[r2SCAN] Sr3SiO5 (P4/ncc, No. 130): unit cell volume = 522.0 Å³, number of atoms in the cell = 36
[PET-OMat-S (machine-learned potential)] Sr2Zn2In2Cd3Ga (C2, No. 5) (remark: doubtful: it relaxed to a cell whose proportions differ from the given one's by over 8%): volume of the conventional unit cell (Z = 2) = 507.1 Å³
[HSE06] Sr3Ta6Si4O26 (P-62m): unit cell volume (39 atoms) = 530.8 Å³, volume per atom = 13.61 Å³
[GAM] V5Se4 (I4/m, No. 87): conventional cell volume (Z = 2) = 281.6 Å³
[r2SCAN] SrCa3O4 (Pm-3m, No. 221): unit cell volume = 118.6 Å³, number of formula units Z = 1, volume per atom = 14.83 Å³
[PET-MAD-S 1.6 (machine-learned potential)] ZrNbN2 (P3m1): volume of the unit cell = 138.1 Å³, number of formula units Z = 3, volume per atom = 11.51 Å³
[r2SCAN] Sn7Cl2F12 (P-6): unit cell volume = 367.5 Å³, number of atoms in the cell = 21
[r2SCAN+rVV10] PbFeSb2Te5 (P42/m, No. 84): unit cell volume (Z = 2) = 591.5 Å³
[r2SCAN] Mn2Co8Pt10B (R-3m, No. 166): volume of the unit cell (hexagonal axes, Z = 3) = 857.4 Å³
[r2SCAN] Ti3Mo5 (P4/mmm, No. 123): cell volume V (Z = 1) = 125.5 Å³
[TM] double perovskite Ba2ScTaO6 (Fm-3m): unit-cell volume (Z = 4) = 561.4 Å³
[r2SCAN+rVV10] Y4Mn5Ga3 (C2/m, No. 12): unit cell volume = 466.6 Å³, number of atoms in the cell = 24, volume per atom = 19.44 Å³
[r2SCAN+rVV10] La3As2Te (P-3m1, No. 164): cell volume = 184.9 Å³, number of formula units Z = 1, volume per atom = 30.81 Å³
[r2SCAN+rVV10] HfRe2S3Se2Te (Cm, No. 8): unit cell volume = 373.0 Å³, number of atoms in the cell = 18
[LDA] Sr3AlO (Pm-3m, No. 221): cell volume = 128.0 Å³, number of formula units Z = 1
[PBEsol] CaCd2Sb2 (P-3m1, No. 164): volume of the conventional unit cell = 139.6 Å³, number of formula units Z = 1
[HSE06] SrO2 (Immm, No. 71): conventional cell volume (Z = 2) = 91.91 Å³
[GAM] TiVRhPt (Pmmm, No. 47): volume of the unit cell = 58.76 Å³, number of atoms in the cell = 4
[LDA] NaFeO3 (R-3, No. 148): volume of the unit cell (hexagonal axes) = 313.0 Å³, number of formula units Z = 6, volume per atom = 10.43 Å³
[PBEsol] Ba2ZrPbO6 (P4/mmm): unit cell volume = 151.3 Å³, number of atoms in the cell = 10
[r2SCAN+rVV10] HgZn3O4 (C2, No. 5): volume of the unit cell (16 atoms) = 205.1 Å³, volume per atom = 12.82 Å³
[PBEsol] W2CoAl5 (P4/mmm, No. 123): cell volume = 114.1 Å³, number of atoms in the cell = 8
[r2SCAN+D3(BJ)] C4H3BrN2 (P21/c, No. 14): volume of the unit cell (40 atoms) = 485.2 Å³
[r2SCAN+rVV10] As4S5 (P21/m, No. 11): cell volume V (18 atoms) = 454.5 Å³